Simulation summary

Np2Co2In in P4/mbm by r2SCAN → cell volume per atom 19.4 Å3/atom
C5Nb5Ti in Cm by r2SCAN → cell volume per atom 12.0 Å3/atom
ZnAlNOF6 in P3 by HSE06+D3 → cell volume per atom 13.2 Å3/atom
CuGa3 in P4_2/mnm by HSE06 → cell volume per atom 17.9 Å3/atom